Calculations on Be2Ge2Sb3P (space group No. 5) (carriers: both) with HSE06 with spin-orbit coupling where it matters, averaged at 300 K, over all directions yield an average hole effective mass (HSE06) of 0.21 m0. Calculations on ZnAl2Te4 (space group I-4) with HSE06 with spin-orbit coupling where it matters, averaged at 300 K, over all directions yield an average hole effective mass (HSE06) of 0.67 m0.